Calculated properties

Crystal & Symmetry & System & Functional & Remark & Result \\
\hline
triclinic TlCu2SnF8 & P-1 & - & r2SCAN & - & net moment 0.08 μB/atom \\
hexagonal SrZrCu4Al2 & P-6m2 & - & r2SCAN & - & bulk modulus 76 GPa \\
a-Zn0.6Al0.4O1.2 & - & - & r2SCAN+rVV10 & a learned potential made the glass & Cahill-Pohl minimum thermal conductivity at 300 K 1.1 W/(m K); Cahill-Pohl minimum thermal conductivity at high temperature 1.3 W/(m K); longitudinal speed of sound 6.05 km/s; transverse speed of sound 3.04 km/s \\
CsTi2Cl7 & P2/c & - & r2SCAN+U+rVV10 & - & isochoric specific heat at 298 K 0.485 J/(g K) \\
ScPt2Zn & I4/mmm & - & r2SCAN & without LO-TO splitting & top optical phonon 269 cm-1 \\
monoclinic ZrS3 & P2_1/m & - & r2SCAN+rVV10 & - & rms displacement along one axis at 298 K (Zr) 0.079 Å; rms displacement along one axis at 298 K (S) 0.096 Å \\
CdHgSSe & P3m1 & - & LDA & - & shear modulus (Hill average) 11.62 GPa; Young's modulus (Hill average) 32.84 GPa; elastic constant C11 77.41 GPa; elastic constant C12 57.09 GPa; elastic constant C13 50.88 GPa; elastic constant C33 95.46 GPa \\
NaLuSiO4 & Pnma & at 300 K & r2SCAN & - & median free path (heat carriers) 45 nm; median speed (heat carriers) 2.9 km/s; median lifetime (heat carriers) 16 ps \\